First-principles data

Formula, Symmetry, Method, Result, measured
Ba₆Rh₂Au, "C2/m, No. 12", r²SCAN, energy above the convex hull 46 meV per atom; cohesive energy E_c 3.25 eV/atom; density of states at the Fermi level 0.74 per eV per atom; γ_band 15.66 mJ/(mol K²); crystallographic density D_x 5.09 g cm⁻³; formation energy E_f calculated with spin–orbit coupling (SOC) -0.300 eV/atom, -
Ca₆MgGa, "I4/mmm, No. 139", r²SCAN, energy above the convex hull 51 meV per atom; cohesive energy E_c 2.27 eV/atom; density of states at the Fermi level 0.73 per eV per atom; γ_band 13.76 mJ/(mol K²); crystallographic density D_x 1.99 g cm⁻³, -
Ba3Au2Si4, C2/m, r²SCAN, energy above the convex hull 43 meV per atom; cohesive energy E_c 4.15 eV/atom; density of states at the Fermi level 0.63 per eV per atom; γ_band 13.41 mJ/(mol K²); crystallographic density D_x 6.34 g cm⁻³; formation energy E_f calculated with spin–orbit coupling (SOC) -0.648 eV/atom, -
YSc2SnB, P4/mmm, r²SCAN, energy above the convex hull 89 meV per atom; cohesive energy E_c 4.96 eV/atom; density of states at the Fermi level 0.22 per eV per atom; γ_band 2.55 mJ/(mol K²); crystallographic density D_x 4.68 g cm⁻³; formation energy E_f calculated with spin–orbit coupling (SOC) -0.639 eV/atom, -
Ta4Nb3Mo4, C2/m, r²SCAN, energy above the convex hull 58 meV per atom; cohesive energy E_c 6.78 eV/atom; density of states at the Fermi level 0.83 per eV per atom; γ_band 21.6 mJ/(mol K²); crystallographic density D_x 12.27 g cm⁻³; formation energy E_f calculated with spin–orbit coupling (SOC) -0.092 eV/atom, -
trimanganese diphosphide (Mn₃P₂), "C2/m, No. 12", r²SCAN, energy above the convex hull 0.0 meV per atom; cohesive energy E_c 3.85 eV/atom; density of states at the Fermi level 0.45 per eV per atom; γ_band 5.35 mJ/(mol K²); crystallographic density D_x 5.55 g cm⁻³, Mn3P2 (phase not stated): density 5.12 g/cm³ (291 K)
PrGa6, P4/nbm, r²SCAN, energy above the convex hull 0.0 meV per atom; density of states at the Fermi level 0.13 per eV per atom; γ_band 2.10 mJ/(mol K²); crystallographic density D_x 6.68 g cm⁻³, -
Nb2CoSi2, C2/m, r²SCAN, energy above the convex hull 19 meV per atom; cohesive energy E_c 6.05 eV/atom; density of states at the Fermi level 0.30 per eV per atom; γ_band 3.60 mJ/(mol K²); crystallographic density D_x 7.06 g cm⁻³, -